First-principles data

Formula & Space group & System & Theory & Result \\
\hline
hexagonal Cr3N & P6322, #182 & -4.5% biaxial strain in the (0001) plane, other dimensions held & PBEsol+DMFT & electronic specific heat coefficient 9.984 mJ/(mol K²) \\
monoclinic AgSc2O2(PO4) & P21/c, #14 & - & PET-MAD, harmonic, at constant volume, on a structure that the potential relaxed and DFT didn't & harmonic heat capacity at 298 K by a learned potential 180 J/(mol K) \\
Rh4Co5Ni & P-6m2 & - & PBEsol+DMFT & electronic specific heat coefficient 135.4 mJ/(mol K²) \\
monoclinic Ru2GeP & P21/c, #14 & - & r²SCAN & energy above the hull (EAH) 0.0 meV atom⁻¹; cohesion energy 5.44 eV atom⁻¹; DOS at E_F 0.28 per eV per atom; band-structure Sommerfeld coefficient γ_band 2.68 mJ/(mol K²); ρ_calc 9.07 g/cm³ \\
La2HfRh3As4 & P-4m2 & - & r²SCAN & energy above the hull (EAH) 121 meV atom⁻¹; cohesion energy 5.30 eV atom⁻¹; DOS at E_F 0.28 per eV per atom; band-structure Sommerfeld coefficient γ_band 6.7 mJ/(mol K²); ρ_calc 8.99 g/cm³; E_form (SOC) -1.100 eV atom⁻¹ \\
tetragonal ScFeSi & P4/nmm, #129 & (100) face, 11.7 Å film & PBEsol+DMFT & electronic specific heat coefficient 14.565 mJ/(mol K²) \\
LiBaAs2 & Pnma & - & r²SCAN+rVV10 & energy above the hull (EAH) 57 meV atom⁻¹; cohesion energy 3.46 eV atom⁻¹; DOS at E_F 0.20 per eV per atom; band-structure Sommerfeld coefficient γ_band 1.88 mJ/(mol K²); ρ_calc 4.91 g/cm³ \\
TiFe2Al & Fm-3m & (110) surface, 4.1 Å film & PBEsol+DMFT & electronic specific heat coefficient 28.692 mJ/(mol K²) \\
orthorhombic ErFe5P3 & Pnma, #62 & - & r²SCAN & energy above the hull (EAH) 10 meV atom⁻¹; DOS at E_F 0.46 per eV per atom; band-structure Sommerfeld coefficient γ_band 9.72 mJ/(mol K²); ρ_calc 7.58 g/cm³; total magnetization excluding 4f moments 0.00 μB per formula unit \\
triclinic Y2V2O7 & P-1, #2 & - & r²SCAN+U & vibrational entropy at 50 K 13 J/(mol K); vibrational entropy at 100 K 52 J/(mol K); vibrational entropy at 200 K 141 J/(mol K); vibrational entropy at 298 K 216 J/(mol K); vibrational entropy at 600 K 380 J/(mol K); vibrational entropy at 1000 K 513 J/(mol K) \\
hexagonal Ti2TaB6 & P6/mmm, #191 & - & PBEsol+DMFT & electronic specific heat coefficient 5.040 mJ/(mol K²) \\
tetragonal MnCoNbSi2 & I-4m2, #119 & on the lattice of MnCoZrSi2 & PBEsol+DMFT & electronic specific heat coefficient 60.75 mJ/(mol K²) \\
monoclinic NaH2AsO4·H2O & P21/m, #11 & - & r²SCAN+rVV10 & vibrational entropy at 50 K 15 J/(mol K); vibrational entropy at 100 K 50 J/(mol K); vibrational entropy at 200 K 117 J/(mol K); vibrational entropy at 298 K 172 J/(mol K); vibrational entropy at 600 K 297 J/(mol K); vibrational entropy at 1000 K 409 J/(mol K) \\
monoclinic Tl2Sn2Se3 & C2/m, #12 & - & r²SCAN+rVV10 & energy above the hull (EAH) 16 meV atom⁻¹; cohesion energy 3.26 eV atom⁻¹; DOS at E_F 0.001 per eV per atom; band-structure Sommerfeld coefficient γ_band 0.014 mJ/(mol K²); ρ_calc 7.22 g/cm³; E_form (SOC) -0.408 eV atom⁻¹ \\
orthorhombic HfRu2Al10 & Cmcm, #63 & - & r²SCAN & energy above the hull (EAH) 30 meV atom⁻¹; cohesion energy 4.70 eV atom⁻¹; DOS at E_F 0.19 per eV per atom; band-structure Sommerfeld coefficient γ_band 5.7 mJ/(mol K²); ρ_calc 5.35 g/cm³; E_form (SOC) -0.476 eV atom⁻¹ \\
tetragonal V2Ru4GaSi & P42/mmc, #131 & - & PBEsol+DMFT & electronic specific heat coefficient 14.912 mJ/(mol K²) \\